DFT results

MgMnGa4Se8 [C2]
functional: r2SCAN+rVV10
rms vibrational amplitude of magnesium along a single axis at T = 298 K: 0.121 Å
rms vibrational amplitude of manganese along a single axis at T = 298 K: 0.120 Å
rms vibrational amplitude of gallium along a single axis at T = 298 K: 0.109 Å
rms vibrational amplitude of selenium along a single axis at T = 298 K: 0.109 Å

cubic AlBiO3
functional: DFT-LDA
calculated band gap: 1.50 eV

ordered Hf0.25Zr0.75S0.25Te1.75 [P3m1], +1.6% biaxial strain in the (0001) plane
functional: r2SCAN+D3(BJ)
cell length a: 4.000 Å
c-axis length: 26.37 Å
density: 6.259 g/cm^3
average nearest-neighbor distance: 2.852 Å
shortest Hf–neighbor distance in the first coordination shell: 2.884 Å
maximum first-shell Hf–neighbour separation r_max: 2.885 Å

WMoTe2Se2 [P3m1]
functional: r2SCAN shifted to the HSE06 gap + SOC
n∞: 3.79
optical dielectric constant: 14.4
n(589 nm): 4.30
optical birefringence (λ → ∞): 0.804
birefringence (λ = 589 nm): 0.945
absorption threshold for vertical transitions at α = 1 μm⁻¹: 1.27 eV

CsGeBrF2 [P21/m]
functional: r2SCAN + SOC
VB spin splitting: 0.00 meV
linear-in-k valence-band spin-splitting parameter: 0.00 eV Å
conduction-band spin splitting Δc: 0.00 meV
conduction band spin splitting parameter αc: 0.00 eV Å

orthorhombic tridymite (SiO2) [C2221], +2% uniaxial strain along [100], other dimensions held
functional: r²SCAN
electron effective mass: 0.56 m₀
experiment: SiO2 (amorphous): electron mass 0.5 m_e (film, tunnelling effective mass, thermally grown thin oxide, Fowler-Nordheim tunnelling)

(XeF2)(TeF6) [R-3]
functional: r2SCAN+rVV10
density: 3.66 g/cm^3
energy above the convex hull of competing phases: 44 meV atom⁻¹
cohesive energy: 2.67 eV atom⁻¹

Co2O(AsO4) [I41/amd]
functional: r²SCAN
Wulff shape elongation: 1
Wulff shape flatness: 1.5
percentage area of the main crystallographic form in the equilibrium habit: 53 %
weighted surface energy of the Wulff shape: 0.74 J/m²
energy of formation for a particle 5 nanometres in size: -1.166 eV atom⁻¹
Wulff shape sphericity Ψ: 0.90